DFT results

compound  symmetry  method  result
LiIn2BiSe2  I-4m2  HSE06  V/N 30.0 Å³ per atom
Ti3VTe6  R-3  r2SCAN+rVV10  shear modulus G 36.6 GPa; elastic modulus (E) 86.8 GPa; Poisson's ratio 0.19; D_calc 6.28 g/cc; incompressibility K 46.2 GPa; universal anisotropy 0.20
YRu3B2  P6/mmm  r²SCAN  unscreened free-electron (Drude) plasma energy 4.52 eV; lowest principal unscreened plasma frequency 3.89 eV; energy of the lowest plasmon mode 12.26 eV; −ε1/ε2 at 633 nm 0.28; αs (opaque sample) 39 %; luminous transmittance of a 10 nm thick film 34 %
Nb6PtGe  Pm-3  r²SCAN  spin contribution to the total magnetic moment with SOC 0.65 μB per formula unit